When monoclinic CoLi$_2$GeO$_4$ (Pc, #7) is calculated with r2SCAN+U, the hole effective mass along the c axis is 23 mₑ.
We ran HSE06 hybrid DFT on the (21-30) surface of Rb2PdC2 (P-3m1) (ending in Rb over PdC2, from the bulk band edges) and found that its VBM depth below vacuum is 3.48 eV.